Calculations on calcium indium oxide (No. 62) with r²SCAN yield an energy above hull of 0.0 meV/atom, a cohesive energy of 4.87 eV/atom and a density of 6.30 g/cm³.

With r²SCAN, we obtain for Pu2AgLiS4 (No. 10) an energy above hull of 23 meV/atom, a cohesive energy of 4.48 eV/atom, a density of 6.96 g/cm³ and a formation energy with spin-orbit coupling of -1.618 eV/atom.